Simulation summary

rhombohedral Lu₂N in R3̄m / r2SCAN / minimum optical phonon frequency ω_min at the Γ point (imaginary modes negative): 104.3 cm-1 / 300 K lattice-scattering resistivity in the basal plane: 28.57 μΩ cm / phonon-limited resistivity along the c axis at 300 K: 82.74 μΩ cm / e-ph coupling constant: 0.466 / mean free path of electrons at 300 K: 4.175 nm
tetragonal BaAgGa₃ in I4mm / PBEsol / minimum optical phonon frequency ω_min at the Γ point (imaginary modes negative): 66.73 cm-1 / 300 K lattice-scattering resistivity in the basal plane: 19.87 μΩ cm / phonon-limited resistivity along the c axis at 300 K: 35.00 μΩ cm / e-ph coupling constant: 0.580 / mean free path of electrons at 300 K: 6.224 nm
CoPdNi4 in Cmmm, +2.25% biaxial strain in the (001) plane, other dimensions held / PET-OMat-S (machine-learned potential) / minimum optical phonon frequency ω_min at the Γ point (imaginary modes negative): 126.9 cm-1
cubic ZrV₄W in F4̄3m, pressurized to 9 GPa / PBEsol / minimum optical phonon frequency ω_min at the Γ point (imaginary modes negative): 161.6 cm-1
triclinic Cd₄Zn₂Se₂Te₃S in P1, (100) in-plane biaxial strain of -1% / r2SCAN / minimum optical phonon frequency ω_min at the Γ point (imaginary modes negative): 34.96 cm-1
cubic RuAgZnSn in F4̄3m, lattice fixed to that of RuRhZnSn / r2SCAN (remark: doubtful: differences from other cells or methods may come from unequal k-meshes, smearings or other settings) / minimum optical phonon frequency ω_min at the Γ point (imaginary modes negative): 147.1 cm-1
WV2C in Cmcm / MACE-MPA-0 (machine-learned potential) / minimum optical phonon frequency ω_min at the Γ point (imaginary modes negative): 77.46 cm-1
YNiCdSi2 in I-4m2 / HSE06 / minimum optical phonon frequency ω_min at the Γ point (imaginary modes negative): 103.0 cm-1
tetragonal Fe₆AlGaSi₄ in I4/mmm, +1.5% uniaxial deformation along [001] / PBEsol / minimum optical phonon frequency ω_min at the Γ point (imaginary modes negative): 138.5 cm-1
hexagonal Ni₂Ge in P6₃/mmc, +2% biaxial strain in (0001), no Poisson relaxation / PBEsol / minimum optical phonon frequency ω_min at the Γ point (imaginary modes negative): 78.41 cm-1
cubic RbKZnS in F4̄3m / AM05+U / minimum optical phonon frequency ω_min at the Γ point (imaginary modes negative): 55.29 cm-1
CrNi3Zn2 in P4/mmm / PBEsol / minimum optical phonon frequency ω_min at the Γ point (imaginary modes negative): 106.1 cm-1
Ga2In5As2Sb5 in R3m / PBEsol / minimum optical phonon frequency ω_min at the Γ point (imaginary modes negative): 21.36 cm-1
hexagonal Ba₂Zn₂SiPb in P6̄m2, under +2.25% shear between [11̄00] and [112̄0] / HSE06 / minimum optical phonon frequency ω_min at the Γ point (imaginary modes negative): 50.06 cm-1
orthorhombic Cl in Cmce, pressurized to 8 GPa / BLYP+D3 / minimum optical phonon frequency ω_min at the Γ point (imaginary modes negative): 35.34 cm-1
tetragonal BaZrO₃ in I4/mcm, under +1.5% shear between [110] and [001] / r2SCAN / minimum optical phonon frequency ω_min at the Γ point (imaginary modes negative): 29.21 cm-1 / average high-frequency dielectric constant: 4.485 / direction-averaged n(0): 2.118 [observed: unstrained BaZrO3 (Pm-3m): electronic permittivity 4]
Ca2CuO3 in Immm, +1% uniaxial strain along [001] / PBEsol / minimum optical phonon frequency ω_min at the Γ point (imaginary modes negative): 161.2 cm-1
monoclinic YNbSe₄ in C2/c, (010) in-plane biaxial strain of +1% / r2SCAN / minimum optical phonon frequency ω_min at the Γ point (imaginary modes negative): 58.37 cm-1
cubic BaWF₆ in Fm3̄m / PBEsol / minimum optical phonon frequency ω_min at the Γ point (imaginary modes negative): 32.06 cm-1
trigonal CdHg₂STe₂ in P3m1 / r2SCAN / minimum optical phonon frequency ω_min at the Γ point (imaginary modes negative): 17.82 cm-1
Zr2HfS2Se4 in P3m1, on the lattice of Zr2PtS2Se4 / r²SCAN+rVV10 / minimum optical phonon frequency ω_min at the Γ point (imaginary modes negative): 27.13 cm-1
tetragonal Ba₂VO₄ in I4/mmm, (100) in-plane biaxial strain of +1% / PBEsol / minimum optical phonon frequency ω_min at the Γ point (imaginary modes negative): 98.28 cm-1
monoclinic HfZrSe₂Te₂ in C2/m, (100) in-plane biaxial strain of -0.8% / rVV10 / minimum optical phonon frequency ω_min at the Γ point (imaginary modes negative): 56.97 cm-1
tetragonal WGe₂ in I4/mmm, (001) in-plane biaxial strain of -1% / HSE06 / minimum optical phonon frequency ω_min at the Γ point (imaginary modes negative): 177.7 cm-1